{"compound": "C18H12Br4", "space_group": "P-1", "method": "r2SCAN+D4", "volume per atom [Å3/atom]": 12.8}
{"compound": "Fe5B2", "space_group": "Cmmm", "method": "SevenNet-0 (machine-learned potential)", "volume per atom [Å3/atom]": 9.8}
{"compound": "CuPtNi2Al2", "space_group": "Amm2", "system": "+1.6% uniaxial strain along [001]", "method": "r2SCAN", "volume per atom [Å3/atom]": 12.5}
{"compound": "LuTe3", "space_group": "Cmcm", "method": "optB86b-vdW", "volume per atom [Å3/atom]": 29.1}
{"compound": "ScAlN2", "space_group": "P4/mmm", "method": "PBEsol", "volume per atom [Å3/atom]": 9.9}
{"compound": "As2PTe3", "space_group": "Cm", "method": "rVV10", "volume per atom [Å3/atom]": 27.9}
{"compound": "Ba2MnInTe5", "space_group": "Cmc2_1", "method": "r2SCAN+rVV10", "volume per atom [Å3/atom]": 35.0}
{"compound": "CdTl4P4S", "space_group": "R3m", "method": "PBEsol", "volume per atom [Å3/atom]": 26.7}
{"compound": "ScTi2Al3", "space_group": "Cmmm", "method": "PBEsol", "volume per atom [Å3/atom]": 16.8}
{"compound": "Cu2Mg3(PO4)3", "space_group": "C2/c", "method": "r2SCAN", "volume per atom [Å3/atom]": 10.9}
{"compound": "Ca3PbSe4", "space_group": "Pmmm", "method": "HSE06", "volume per atom [Å3/atom]": 27.2}
{"compound": "MnNi2In3", "space_group": "P4/mmm", "method": "PET-OMat-S (machine-learned potential)", "volume per atom [Å3/atom]": 16.3}
{"compound": "Na4BaSb2", "space_group": "R-3m", "method": "HSE06", "volume per atom [Å3/atom]": 31.6}
{"compound": "CuVF4", "space_group": "P1", "method": "r2SCAN+U", "volume per atom [Å3/atom]": 12.5}
{"compound": "Mn3Pt2Fe3", "space_group": "R-3m", "system": "at 3 GPa", "method": "PBEsol", "remark": "not the ground state", "volume per atom [Å3/atom]": 12.4}
{"compound": "SrPoO3·H2O", "space_group": "P2_1/c", "method": "r2SCAN+rVV10", "volume per atom [Å3/atom]": 13.4}